| Crystal | Space group | Theory | Volume of the unit cell (hexagonal axes) [Å³] | Number of formula units Z |
|---|---|---|---|---|
| BiTlF4 | R-3m | r2SCAN | 330.1 | 3 |